Within GGA-PBE, monoclinic ordered Ge0.5Si0.5O2 [C2] is found to have a volume of the conventional unit cell of 386.7 Å³ and a number of atoms in the cell of 24.